{"formula": "MoAl5", "sg": "P6_322, #182", "case": "(21-30) facet", "xc": "r2SCAN meta-GGA", "work function φ [eV]": 4.2}
{"formula": "Th2Pd2In", "sg": "P4/mbm", "case": "(100) surface, 3.9 Å film", "xc": "HSE03", "work function φ [eV]": 3.2}
{"formula": "Ca2Pd3Al", "sg": "R-3m, #166", "case": "(01-12) facet, a half layer of PdAl termination above Ca", "xc": "r2SCAN meta-GGA", "work function φ [eV]": 3.3}
{"formula": "Y6AuS5", "sg": "C2/m, #12", "case": "(131) facet, Y6AuS5 termination above Y6AuS5", "xc": "r2SCAN meta-GGA", "work function φ [eV]": 2.7}
{"formula": "VPd", "case": "thin (001)-oriented layer, with a thickness of about 12 Å", "xc": "HSE06 hybrid DFT", "work function φ [eV]": 5.0}
{"formula": "TaMo2B2", "sg": "P4/mbm, #127", "case": "(211) facet", "xc": "r2SCAN meta-GGA", "work function φ [eV]": 4.3}
{"formula": "W3Mo", "sg": "P2/m", "case": "(011) surface, ending in W over W and W", "xc": "r2SCAN meta-GGA", "work function φ [eV]": 4.5}
{"formula": "Zr3Si", "sg": "P4_2/n, #86", "case": "(001) facet, Zr (out of ZrSi) termination above Si (out of ZrSi), Zr, Zr, Zr, Zr, ZrSi, ZrSi and Zr", "xc": "r2SCAN meta-GGA", "work function φ [eV]": 3.8}
{"formula": "Zr2TlN MAX phase", "case": "(10-10) facet", "xc": "r2SCAN meta-GGA", "work function φ [eV]": 3.6}
{"formula": "Au5Ag6Ga", "sg": "Immm, #71", "case": "(001) facet, 6.0 Å slab", "xc": "HSE06 hybrid DFT", "remark": "doubtful", "work function φ [eV]": 4.5}
{"formula": "Mg2PdSn2", "case": "thin (101)-oriented layer, thickness ≈ 9 Å, indices referred to the ordered cell, In substituted for the outermost Mg", "xc": "r2SCAN meta-GGA", "work function φ [eV]": 4.2}
{"formula": "CeRu3B2", "sg": "P6/mmm", "case": "(30-31) surface", "xc": "r2SCAN meta-GGA", "work function φ [eV]": 3.8}
{"formula": "Sc5Ge4", "sg": "Pnma, #62", "case": "(001) facet, a half layer of Sc termination above 2 Ge", "xc": "r2SCAN meta-GGA", "work function φ [eV]": 4.0}
{"formula": "CoRhIn2", "sg": "Fm-3m, #225", "case": "(110) facet", "xc": "r2SCAN meta-GGA", "work function φ [eV]": 4.5}
{"formula": "TmZnSn2", "sg": "P4/nmm", "case": "(001) surface, ending in 2 Sn over Tm", "xc": "r2SCAN meta-GGA", "work function φ [eV]": 4.6}
{"formula": "ScNiPtCu", "sg": "Pmmm, #47", "case": "(001) facet, PtCu termination above ScNi", "xc": "r2SCAN meta-GGA", "work function φ [eV]": 4.6}
{"formula": "BaNiS2", "sg": "P4/nmm, #129", "case": "(111) facet, Ni termination above Ba", "xc": "r2SCAN meta-GGA", "work function φ [eV]": 4.0}
{"formula": "NbPtGe", "sg": "Pnma, #62", "case": "(210) facet, Ge termination above Nb", "xc": "r2SCAN meta-GGA", "work function φ [eV]": 4.7}
{"formula": "NiAs-type scandium monotelluride", "case": "(10-10) facet", "xc": "r2SCAN meta-GGA", "work function φ [eV]": 3.7}
{"formula": "scandium monosilicide (ScSi)", "sg": "Pnma, #62", "case": "(210) facet, Si termination above Sc", "xc": "r2SCAN meta-GGA", "work function φ [eV]": 4.1}
{"formula": "Nb3Si", "sg": "I-4", "case": "(110) surface, ending in Nb over Nb and Nb", "xc": "r2SCAN meta-GGA", "work function φ [eV]": 3.7}
{"formula": "TiWCu", "sg": "P4/nmm, #129", "case": "(110) facet", "xc": "r2SCAN meta-GGA", "work function φ [eV]": 4.7}
{"formula": "Ti6O2N", "sg": "P-31m, #162", "case": "(10-11) facet, Ti termination above O, Ti and N", "xc": "r2SCAN meta-GGA", "work function φ [eV]": 2.8}
{"formula": "Mg2Ni3Ga", "sg": "R-3m, #166", "case": "(0001) facet, a half layer of Ga termination above Mg", "xc": "r2SCAN meta-GGA", "work function φ [eV]": 3.7}